Simulation summary

Compound & Symmetry & Functional & Bulk modulus K [GPa] \\
\hline
thortveitite-type Sc2Ge2O7 & C2/m & DFT-r2SCAN & 155 \\
orthorhombic Al6Rh2NiCo2Ru & Pmm2, no. 25 & MACE-MPA-0 (machine-learned potential) & 191 \\
monoclinic ZnMg11Ca & C2/m, no. 12 & DFT-r2SCAN & 39 \\
beta-cadmium(II) oxalate & - & DFT-r2SCAN & 53 \\